{"formula": "orthorhombic CsTh₂Se₆", "sg": "Immm, orthorhombic", "xc": "r2SCAN+rVV10", "conventional cell volume [Å³]": 561.1, "number of formula units Z": 2}
{"formula": "monoclinic Zr₃Cu₄Al₂", "sg": "C2/m, monoclinic", "xc": "MACE-MPA-0 (machine-learned potential)", "conventional cell volume (Z = 2) [Å³]": 294.5}
{"formula": "SnCd2Zn3O6", "sg": "P3m1", "xc": "PBE", "conventional cell volume (12 atoms) [Å³]": 179.1}
{"formula": "ScAsSSe3", "sg": "P1", "xc": "TM", "conventional cell volume [Å³]": 151.7, "number of formula units Z": 1, "volume per atom [Å³]": 25.28}
{"formula": "monoclinic LaBiSbO₆", "sg": "C2/c, monoclinic", "xc": "r2SCAN+rVV10", "conventional cell volume (Z = 8) [Å³]": 967.7}
{"formula": "tetragonal La₂C", "sg": "P4/mmm, tetragonal", "xc": "SevenNet-0 (machine-learned potential)", "conventional cell volume [Å³]": 78.40, "number of formula units Z": 1}
{"formula": "trigonal MoNb₃C₂N₂", "sg": "P3m1, trigonal", "xc": "BEEF-vdW", "conventional cell volume [Å³]": 88.16, "number of formula units Z": 1}
{"formula": "cubic Y₃AlO", "sg": "Pm-3m, cubic", "xc": "r2SCAN+rVV10", "conventional cell volume (Z = 1) [Å³]": 104.2, "volume per atom [Å³]": 20.84}
{"formula": "tetragonal scandium oxyiodide (ScOI)", "sg": "P4/nmm, tetragonal", "xc": "HSE06+D3", "conventional cell volume [Å³]": 118.7, "number of atoms in the cell": 6}
{"formula": "hexagonal CaMgGe", "sg": "P6₃/mmc, hexagonal", "xc": "LDA", "conventional cell volume (6 atoms) [Å³]": 134.1}
{"formula": "La2Sc2O", "sg": "P4/mmm", "xc": "r²SCAN", "conventional cell volume [Å³]": 121.1, "number of formula units Z": 1}
{"formula": "hexagonal Ba₃NbN₃", "sg": "P6₃/m, hexagonal", "xc": "PBEsol", "conventional cell volume [Å³]": 332.8, "number of atoms in the cell": 14, "volume per atom [Å³]": 23.77}